Simulation summary

| compound | space group | theory | result |
|---|---|---|---|
| WSeS (tungsten sulfide selenide) | #150 | optB86b-vdW | barrier to sliding 0.11 meV/Å²; barrier to sliding, at the harder gap if there are two 0.16 meV/Å² |
| LiTiV2F15 | #4 | r²SCAN+U+rVV10 | barrier to sliding 12.06 meV/Å² |
| γ-GeSe | P63mc | optB86b-vdW | barrier to sliding 1.55 meV/Å²; barrier to sliding, at the harder gap if there are two 25.10 meV/Å² |